compound; symmetry; functional; remark; magnetic moment [μB/formula unit]
AgSn3Se4; Cmmm, orthorhombic; r2SCAN+rVV10; -; 0.00
Au4Zn3Al; R-3m, rhombohedral; r2SCAN meta-GGA; -; 0.00
manganese distannide; I4/mcm, tetragonal; GGA-PBE; other calculations of this phase find no net moment; 1.98
Cu2B2SeS3; P2221; r2SCAN meta-GGA; -; 0.00
TlBi(AsO4)2; Pm, monoclinic; r2SCAN+rVV10; -; 0.00
Ag3CrH6; C2/m; GAM; another spin order may be lower; 3.0
CoTa2S6; P21/m, monoclinic; r2SCAN+rVV10; -; 0.00
BaOsPtO6; P-31c; GGA-PBEsol; another spin order may be lower; 2.00
RbCu3V4O12; Im-3, cubic; r2SCAN meta-GGA; -; 0.00
La3SbSe6; Pm; r2SCAN+D4; -; 0.00
CoPt4Fe3; I4/mmm; HSE06 hybrid DFT; "not the ground state; doubtful: the cells may be in different spin or electronic states, so their differences needn't come from the stated change"; 11.49
CsAgC2; P4/mmm, tetragonal; r2SCAN meta-GGA; -; 0.00